First-principles data

| crystal | symmetry | system | theory | result |
|---|---|---|---|---|
| Rb2Mo2O7 (rubidium molybdenum oxide) | P-1 | - | r2SCAN | distance to the convex hull 0.0 meV/atom; E_coh per atom 5.21 eV per atom; density 4.08 g cm⁻³ |
| K4LiPa3Se8 (potassium lithium protactinium selenide) | R-3m | - | r²SCAN+rVV10 | Pa–Se nearest-neighbor distance 2.88 Å; Li–Se nearest-neighbor distance 2.92 Å; K–Se nearest-neighbor distance 3.26 Å |
| KCaMnCl5 (potassium calcium manganese chloride) | C2/c | - | r²SCAN+U+rVV10 | magnetization M 0.62 μB/atom |
| Er3Cu4Si4 (erbium copper silicide) | Immm | - | r2SCAN | phonon cutoff frequency 407 cm⁻¹; phonon band centre 192 cm⁻¹; Debye characteristic temperature from the first moment of the phonon spectrum 368 K; max. phononic bandgap width 47 cm⁻¹; zero-point vibrational energy 35.7 meV/atom; specific heat at constant volume at 298 K 0.290 J/(g K) |
| YNi4Pt8 | I4/mmm | - | r2SCAN | ⟨V_Bader⟩(Y) 13.6 Å^3; ⟨V_Bader⟩(Ni) 10.0 Å^3; ⟨V_Bader⟩(Pt) 17.5 Å^3 |
| orthorhombic BMo | - | (001) in-plane biaxial strain of -0.8% | revTPSS | mean density of states in a window of roughly ±0.2 eV centred on E_F 0.434 states/eV per atom; average electron speed at the Fermi level 5.990 10⁵ m/s |
| SrIrF6 (strontium iridium fluoride) | Fm-3m | - | r²SCAN and HSE06 | frequency of the strongest IR mode 563 cm⁻¹; integrated intensity of the strongest infrared absorption band 1819 km/mol; total integrated IR intensity 2137 km/mol; ω_LO,max 644 cm⁻¹ |
| La3SnO | C2/m | - | r²SCAN+rVV10 | La 5d partial density of states at the Fermi level per eV per La atom 0.74; La 4f partial density of states at the Fermi level per eV per La atom 0.090; Sn 5s partial density of states at the Fermi level per eV per Sn atom 0.006; Sn 5p partial density of states at the Fermi level per eV per Sn atom 0.19; O 2p partial density of states at the Fermi level per eV per O atom 0.036 |
| Ti-Mo compound Ti3Mo | Fm-3m | - | r2SCAN | Re(ε) at 633 nm -0.56; imaginary permittivity ε″ at 633 nm 19 |
| CaZnVF6 | P-31c | - | r²SCAN+U | magnetization M 0.33 μB/atom |
| Sr4Ag2Ga | R-3m | - | r2SCAN | calculated bandgap energy 0.00 eV |
| MgHgCd2S4 (magnesium mercury cadmium sulfide) | I-42m | - | r²SCAN+rVV10 | lattice thermal conductivity κ_a at room temperature from r2SCAN BTE calculations 2.25 W m-1 K-1; lattice thermal cond. κ_latt ∥ b (T = 300 K, r2SCAN, Boltzmann eq.) 2.25 W m-1 K-1; lattice thermal conductivity along the c axis at room temperature (BTE, r2SCAN) 1.68 W m-1 K-1; phonon mean free path at 50% cumulative lattice thermal conductivity at room temperature (BTE, r2SCAN) 38.6 nm; isotopically pure average lattice thermal conductivity at room temperature (r2SCAN, BTE) 2.09 W m-1 K-1; Γ_4ph/Γ_total of heat-carrying phonons at room temperature (r2SCAN, BTE) 33.5 % |